Calculated properties

FeLiRbBr4 (I-4) | r2SCAN+U+rVV10 | net magnetization: 0.6 μ_B/atom
BaCaMgSbAs (Cmc21) | r2SCAN+rVV10 | per-axis rms displacement of Ba atoms from equilibrium at 0 K: 0.042 Å | per-axis rms displacement of Ca atoms from equilibrium at 0 K: 0.054 Å | per-axis rms displacement of Mg atoms from equilibrium at 0 K: 0.060 Å | per-axis rms displacement of Sb atoms from equilibrium at 0 K: 0.040 Å | per-axis rms displacement of As atoms from equilibrium at 0 K: 0.044 Å
CaCd2ZnTe4 (R3m) | SevenNet-l3i5+D3(BJ) (machine-learned potential) | V/N: 35 Å³ per atom
ZnNiCaBa (R3m) | r2SCAN+rVV10 | principal EFG component V_zz at the Ba site: -9.12 ×10²¹ V/m² | η_Q(Ba): 0.00 | magnitude of the Ba quadrupole coupling constant: 52.1 MHz | Ba NQR frequency ν_NQR (highest line): 26.0 MHz | principal EFG component V_zz at the Ca site: 0.32 ×10²¹ V/m² | η_Q(Ca): 0.00
ScNaRb2Cl6 (Fm-3m) | PBEsol | V/N: 27 Å³ per atom
AlAu4AgMg2 (R-3m) | r²SCAN | ρλ along the worst axis: 12.7 ×10⁻¹⁶ Ω m²
ordered Mg0.25Cd0.25Zn0.5Se (P3m1), point defect Cd_{Mg}⁰, 32-atom cell | HSE06 | calculated largest eigenvalue gap in the neighborhood of the Fermi level: 2.031 eV | calculated energy separation between the highest filled and lowest empty states: 2.031 eV
LuKCs2Cl6 (Fm-3m) | r2SCAN+rVV10 | principal EFG component V_zz at the Cs site: 0.00 ×10²¹ V/m² | principal EFG component V_zz at the K site: 0.00 ×10²¹ V/m² | principal EFG component V_zz at the Lu site: 0.00 ×10²¹ V/m² | principal EFG component V_zz at the Cl site: 2.92 ×10²¹ V/m² | η_Q(Cl): 0.00 | magnitude of the Cl quadrupole coupling constant: 5.76 MHz